CaNi2Al3 (Cmcm)
functional: DFT-r2SCAN
average volume per atom: 16.5 Å^3/atom

CsLaRh4Si4 (P4/mmm)
functional: DFT-r2SCAN
average volume per atom: 21.1 Å^3/atom

RuBC (Pmm2), 1 + 1 superlattice
functional: rVV10
average volume per atom: 9.3 Å^3/atom

Na2MgSiS4 (I-42m)
functional: LDA+SOC
average volume per atom: 18.8 Å^3/atom

Ca(HF2)2 (Fddd)
functional: DFT-r2SCAN
average volume per atom: 10.5 Å^3/atom

CoAlGe (P4/nmm)
functional: MACE-MPA-0 (machine-learned potential)
average volume per atom: 15.0 Å^3/atom

Al2SbSe4 (P4/nnc)
functional: HSE06+D3
average volume per atom: 24.6 Å^3/atom

HfSn4S4Se6 (P3m1)
functional: PET-OMat-S+D3(BJ) (machine-learned potential)
average volume per atom: 24.3 Å^3/atom